orthorhombic TiZn6Al in Cmmm, orthorhombic | r2SCAN | energy above hull: 106 meV/atom | cohesive energy: 2.21 eV/atom | states at Fermi level: 0.28 per eV per atom | unenhanced Sommerfeld coefficient: 5.28 mJ/(mol K²) | density: 6.58 g/cm³
monoclinic Ca8In2Sn in C2/m, monoclinic | r2SCAN | energy above hull: 28 meV/atom | cohesive energy: 2.71 eV/atom | states at Fermi level: 0.39 per eV per atom | unenhanced Sommerfeld coefficient: 10.1 mJ/(mol K²) | density: 3.03 g/cm³ | formation energy with spin-orbit coupling: -0.465 eV/atom
tetragonal Zr4VIrGa2 in I4/mmm, tetragonal | PBEsol+DMFT | electronic heat capacity coefficient γ: 21.328 mJ/(mol K²)
rhombohedral Sc2MgO in R3m, rhombohedral | r2SCAN | energy above hull: 92 meV/atom | cohesive energy: 4.70 eV/atom | states at Fermi level: 0.49 per eV per atom | unenhanced Sommerfeld coefficient: 4.64 mJ/(mol K²) | density: 3.11 g/cm³
Tl6RuO6 in R-3 | r2SCAN | energy above hull: 0.0 meV/atom | cohesive energy: 3.59 eV/atom | states at Fermi level: 0.18 per eV per atom | unenhanced Sommerfeld coefficient: 5.5 mJ/(mol K²) | density: 10 g/cm³ | formation energy with spin-orbit coupling: -0.778 eV/atom
monoclinic BaMn2O4 in P21/c, monoclinic | harmonic phonons (r2SCAN+U, with PBEsol+U's Born charges) | ratio of the lowest phonon gap's upper edge to its lower (1 if there is no gap) by r2SCAN+U: 1 | zero-point energy by r2SCAN+U: 61.1 meV per atom | vibrational entropy at 298 K by r2SCAN+U: 151.2 J/(mol K) | harmonic heat capacity at 298 K by r2SCAN+U: 137.9 J/(mol K)
smirnite (Bi2O2(TeO3)) | r2SCAN+rVV10 | isochoric heat capacity (50 K): 52.8 J/(mol K) | isochoric heat capacity (100 K): 96.0 J/(mol K) | isochoric heat capacity (200 K): 141.6 J/(mol K) | isochoric heat capacity (298 K): 164.8 J/(mol K) | isochoric heat capacity (600 K): 188.8 J/(mol K) | isochoric heat capacity (1000 K): 195.2 J/(mol K)
SnTi3Se6Te2 in P3m1, at 4.5 GPa | PBEsol+DMFT | electronic heat capacity coefficient γ: 10.93 mJ/(mol K²)
monoclinic WO(P2O7) in C2/m, monoclinic | r2SCAN+rVV10 | vibrational entropy (50 K): 12 J/(mol K) | vibrational entropy (100 K): 44 J/(mol K) | vibrational entropy (200 K): 114 J/(mol K) | vibrational entropy (298 K): 176 J/(mol K) | vibrational entropy (600 K): 320 J/(mol K) | vibrational entropy (1000 K): 446 J/(mol K)
hexagonal TiAs in P63/mmc, hexagonal, at 7.5 GPa | PBEsol+DMFT | electronic heat capacity coefficient γ: 2.236 mJ/(mol K²)
orthorhombic Ta2Al5Ge5 in Cmcm, orthorhombic | r2SCAN | energy above hull: 99 meV/atom | cohesive energy: 4.56 eV/atom | states at Fermi level: 0.19 per eV per atom | unenhanced Sommerfeld coefficient: 5.5 mJ/(mol K²) | density: 6.73 g/cm³ | formation energy with spin-orbit coupling: -0.124 eV/atom
hexagonal LaNi4Ga in P-6m2, hexagonal | r2SCAN | energy above hull: 35 meV/atom | cohesive energy: 4.60 eV/atom | states at Fermi level: 0.56 per eV per atom | unenhanced Sommerfeld coefficient: 7.98 mJ/(mol K²) | density: 8.34 g/cm³